Simulation summary

| Compound | Method | Remark | Result |
|---|---|---|---|
| a-Al₀.₅₇Si₀.₄₃O₀.₇₀₃N₀.₆₇₅ | r2SCAN+rVV10 | a learned potential made the glass; this method failed its lab check; its conductivities tend to be low | κAF(100 K) 0.521 W/mK; κAF(150 K) 0.831 W/mK; κAF(200 K) 1.07 W/mK; κAF(250 K) 1.24 W/mK; κAF(400 K) 1.55 W/mK; κAF(500 K) 1.65 W/mK |
| amorphous 50.3SnO₂·42.8ZnO·7In₂O₃ | r2SCAN+rVV10 | a learned potential made the glass; this method failed its lab check; its conductivities tend to be low | κAF(600 K) 0.892 W/mK |